We ran PBE+U on Cs2Co2ZnO4 (space group C2/c) and found that its conventional cell volume (36 atoms) is 622.8 Å³.

We ran rigid-ion Morse (force field) on orthorhombic Ba₂SnO₄ (space group Ama2) (remark: doubtful: it relaxed to a cell whose proportions differ from the given one's by over 8%) and found that its cell volume V is 547.9 Å³ and its number of atoms in the cell is 28.

When trigonal In₄GaAlAs₆ (space group P3m1) is calculated with DFT-PBEsol, the unit cell volume (12 atoms) is 315.9 Å³.

When chalcopyrite CuInS₂ (space group I-42d) is calculated with r2SCANh, the cell volume is 339.0 Å³, the number of atoms in the cell is 16 and the volume per atom is 21.19 Å³.

We ran MACE-MPA-0 (machine-learned potential) on orthorhombic SrSi₆N₈ (space group Imm2) and found that its unit-cell volume (30 atoms) is 360.9 Å³.

When monoclinic LuTaSe₄ (space group C2/c) is calculated with N12, the unit cell volume (24 atoms) is 560.3 Å³.

We ran DFT-r2SCAN on ReN2 (space group P21/c) and found that its cell volume (Z = 4) is 107.3 Å³ and its volume per atom is 8.940 Å³.

When trigonal Fr₂ZrH₆ (space group P-3m1) is calculated with DFT-r2SCAN, the cell volume is 191.6 Å³, the number of formula units Z is 1 and the volume per atom is 21.29 Å³.

We ran DFT (LDA) on trigonal Ag₂PdSn (space group P3m1) and found that its unit-cell volume is 69.81 Å³, its number of atoms in the cell is 4 and its volume per atom is 17.45 Å³.

When cubic Ba₂YPaO₆ (space group Fm-3m) is calculated with DFT-r2SCAN, the cell volume V (Z = 4) is 681.6 Å³.

We ran DFT-r2SCAN on cubic Re₄As₅S₄ (space group F-43m) and found that its volume of the unit cell is 982.3 Å³ and its number of formula units Z is 4.

We ran DFT-r2SCAN on tetragonal TeO₂ (space group P-42₁m) and found that its unit-cell volume (6 atoms) is 105.9 Å³.

When tetragonal AcPdGe₂Si (space group I4mm) is calculated with DFT-PBEsol, the conventional cell volume (10 atoms) is 198.9 Å³ and the volume per atom is 19.89 Å³.

When tetragonal AgTlI₂ (space group I4/mcm) is calculated with DFT-PBEsol, the cell volume V (16 atoms) is 510.0 Å³ and the volume per atom is 31.88 Å³.

When trigonal SnSiGe₂ (space group P3m1) is calculated with DFT-PBE, the volume of the conventional unit cell is 206.8 Å³ and the number of atoms in the cell is 8.

We ran DFT-PBEsol on tetragonal K₂NaOBr (space group P4/mmm) and found that its volume of the unit cell (Z = 1) is 123.8 Å³ and its volume per atom is 24.77 Å³.

We ran r2SCAN+U on orthorhombic BiNiO₃ (space group P2₁2₁2₁) and found that its cell volume is 987.2 Å³ and its number of atoms in the cell is 80.

When cubic Pb₂ZrFeO₆ (space group Fm-3m) is calculated with DFT-PBE, the volume of the conventional unit cell (Z = 4) is 508.6 Å³.

When orthorhombic Y₆Co₂In (space group Immm) is calculated with DFT-r2SCAN, the volume of the conventional unit cell is 930.2 Å³ and the number of atoms in the cell is 36.

We ran SCAN on α-CsPbI₃ (space group Pm-3m) and found that its cell volume is 252.4 Å³, its number of formula units Z is 1 and its volume per atom is 50.48 Å³.

When monoclinic KSbI₄ (space group C2/m) is calculated with HSE06+D3, the volume of the conventional unit cell (12 atoms) is 482.9 Å³.

When tetragonal NbAg₄ (space group I4/m) is calculated with r2SCAN-L, the volume of the unit cell is 176.0 Å³, the number of atoms in the cell is 10 and the volume per atom is 17.60 Å³.

We ran SevenNet-0 (machine-learned potential) on cubic ZnSiF₆ (space group Fm-3m) and found that its unit-cell volume is 420.0 Å³ and its number of formula units Z is 4.

When CaGa2Sb2 (space group R-3m) is calculated with DFT-r2SCAN, the volume of the unit cell (hexagonal axes, Z = 3) is 418.5 Å³.